Calculated properties

Formula; Space group; Case; Method; Result
Er5Si3; P63/mcm, #193; -; r²SCAN; "electrical resistivity along the a axis at 300 K 110 μΩ-cm; ρ_c(300 K) 120 μΩ-cm"
BaSrSi; Pnma, #62; 600 K; r²SCAN; "wavenumber below which modes carry 50% of the heat in a polycrystal with 100 nm grains 34 cm-1; wavenumber below which modes carry 90% of the heat in a polycrystal with 100 nm grains 95 cm-1"